{"formula": "tetragonal CaPbTi2O6", "sg": "P4mm", "xc": "MACE-MPA-0 (machine-learned potential)", "cell volume V [Å³]": 137.0, "number of atoms in the cell": 10, "volume per atom [Å³]": 13.70}
{"formula": "tetragonal Ti2W2Co5Ni", "sg": "P4/mmm", "xc": "SevenNet-0 (machine-learned potential)", "cell volume V (10 atoms) [Å³]": 126.7, "volume per atom [Å³]": 12.67}
{"formula": "rhombohedral Cu2Ga2O5", "sg": "R3m", "xc": "SevenNet-l3i5 (machine-learned potential)", "cell volume V (hexagonal axes, Z = 3) [Å³]": 304.5, "volume per atom [Å³]": 11.28}
{"formula": "rhombohedral Sn4TeS7", "sg": "R3m", "xc": "r2SCAN+rVV10", "cell volume V (hexagonal axes, 36 atoms) [Å³]": 853.9, "volume per atom [Å³]": 23.72}
{"formula": "BaLaKS3", "sg": "Cmcm", "xc": "r2SCAN meta-GGA", "remark": "doubtful: the cell's symmetry or starting geometry may have kept it from a lower structure", "cell volume V [Å³]": 1275, "number of atoms in the cell": 24}
{"formula": "orthorhombic SnO", "sg": "Pca21", "xc": "optB86b-vdW", "cell volume V [Å³]": 153.8, "number of atoms in the cell": 8}
{"formula": "monoclinic MgCd3OTe3", "sg": "Pm", "xc": "HSE06 hybrid DFT", "cell volume V (Z = 1) [Å³]": 230.9}
{"formula": "cubic MgSc2O4", "sg": "Fd-3m", "xc": "DFT (PBEsol)", "cell volume V [Å³]": 662.8, "number of atoms in the cell": 56, "volume per atom [Å³]": 11.84}
{"formula": "Bi2Sb2S3Te2Se", "sg": "Cm", "xc": "PBE+D3(BJ)", "cell volume V [Å³]": 540.4, "number of formula units Z": 2}
{"formula": "monoclinic Y2O2(SO4)", "sg": "C2/c", "xc": "r2SCAN meta-GGA", "cell volume V [Å³]": 423.7, "number of atoms in the cell": 36}
{"formula": "trigonal AlBN2", "sg": "P3m1", "xc": "PET-OMAD-S (machine-learned potential)", "cell volume V (Z = 1) [Å³]": 32.87, "volume per atom [Å³]": 8.218}
{"formula": "monoclinic Li4AgAu3S4", "sg": "C2/m", "xc": "DFT (PBEsol)", "cell volume V (Z = 2) [Å³]": 445.7, "volume per atom [Å³]": 18.57}